Calculated properties

Crystal, Space group, Functional, Result
Ga2PAs, P3m1, DFT (PBE), conventional cell volume 88.95 Å³; number of formula units Z 1
Cu2ZnSiTe2S2, P1, HSE06+D3, unit cell volume 169.6 Å³; number of atoms in the cell 8
CaLa2CoO6, R-3, r2SCAN+U, volume of the conventional unit cell (hexagonal axes) 384.0 Å³; number of atoms in the cell 30
Na3NiH5, Cmcm, DFT (r2SCAN), conventional cell volume 384.5 Å³; number of formula units Z 4
Hg2Zn3Se4Te, R3m, DFT (PBEsol), volume of the unit cell (hexagonal axes) 775.4 Å³; number of formula units Z 3
YPtP, P-6m2, vdW-DF3-opt1, volume of the conventional unit cell 56.06 Å³; number of atoms in the cell 3
CaBeSiO4, I-4, DFT (PBE), unit cell volume 165.9 Å³; number of atoms in the cell 14
ordered Sr0.5Ca0.5As2, C2/m, DFT (PBEsol), volume of the conventional unit cell (12 atoms) 286.2 Å³